Simulation summary

r2SCAN meta-GGA predicts that Hg2Mo5O16 (P2/c, monoclinic) has a nearest neighbours (Mo–O) of 1.69 Å and a nearest neighbours (Hg–O) of 2.29 Å.
r2SCAN meta-GGA predicts that CrPd15Sn4 (P4/mmm) has a nearest neighbours (Cr–Pd) of 2.75 Å, a nearest neighbours (Pd–Pd) of 2.75 Å and a nearest neighbours (Pd–Sn) of 2.82 Å.
r2SCAN meta-GGA predicts that Ba2Pd3AgGe4 (P-4m2, tetragonal) has a nearest neighbours (Pd–Ge) of 2.59 Å, a nearest neighbours (Ag–Ge) of 2.63 Å and a nearest neighbours (Ba–Ge) of 3.42 Å.
r2SCAN+rVV10 gives ZrTi3Te8 (R-3m, rhombohedral) a nearest neighbours (Ti–Te) of 2.78 Å and a nearest neighbours (Zr–Te) of 2.87 Å.
r2SCAN meta-GGA gives ZrPd2Cu (I4/mmm, tetragonal) a nearest neighbours (Pd–Cu) of 2.79 Å and a nearest neighbours (Zr–Pd) of 2.79 Å.
r2SCAN meta-GGA predicts that Ru2Rh6Pt (C2/m, monoclinic) has a nearest neighbours (Ru–Rh) of 2.65 Å and a nearest neighbours (Rh–Pt) of 2.69 Å.
r2SCAN meta-GGA predicts that Ag3Al4 (Imm2, orthorhombic) has a nearest neighbours (Ag–Al) of 2.73 Å and a nearest neighbours (Al–Al) of 2.79 Å.
r2SCAN+rVV10 predicts that PtGaTe4 (C2/m) has a nearest neighbours (Pt–Te) of 2.71 Å and a nearest neighbours (Ga–Te) of 2.79 Å.
r2SCAN meta-GGA predicts that BaF2 (P-62m, hexagonal) has a nearest neighbours (Ba–F) of 2.57 Å.
r2SCAN meta-GGA predicts that LaAlF6 (Fm-3m, cubic) has a nearest neighbours (Al–F) of 1.81 Å and a nearest neighbours (La–F) of 2.33 Å.
r2SCAN meta-GGA gives BaPd2P3 (P2_1/c, monoclinic) a nearest neighbours (P–P) of 2.19 Å, a nearest neighbours (Pd–P) of 2.31 Å and a nearest neighbours (Ba–P) of 3.17 Å.
r2SCAN meta-GGA gives Na3TmBi2S6 (C2/m) a nearest neighbours (Tm–S) of 2.73 Å, a nearest neighbours (Bi–S) of 2.82 Å and a nearest neighbours (Na–S) of 2.89 Å.
r2SCAN meta-GGA gives CaAu2Ga5 (C2/m, monoclinic) a nearest neighbours (Au–Ga) of 2.55 Å and a nearest neighbours (Ca–Au) of 3.15 Å.
r2SCAN meta-GGA gives La2Pd4PtGe3 (P-4m2, tetragonal) a nearest neighbours (Pd–Ge) of 2.43 Å, a nearest neighbours (Pd–Pt) of 2.67 Å and a nearest neighbours (La–Pd) of 3.17 Å.
r2SCAN meta-GGA gives adolfpateraite (KUO2(SO4)(OH)·H2O) a nearest neighbours (H–O) of 0.97 Å, a nearest neighbours (S–O) of 1.47 Å, a nearest neighbours (U–O) of 1.78 Å and a nearest neighbours (K–O) of 2.69 Å.
r2SCAN meta-GGA gives Pd2CuGa8 (C2/m, monoclinic) a nearest neighbours (Pd–Ga) of 2.47 Å, a nearest neighbours (Cu–Ga) of 2.52 Å and a nearest neighbours (Ga–Ga) of 2.55 Å.